Computed values

Formula & Space group & Method & Unit cell volume [Å³] & Number of formula units Z \\
\hline
MgPd2Cd & Fm-3m & r²SCAN & 262.1 & 4 \\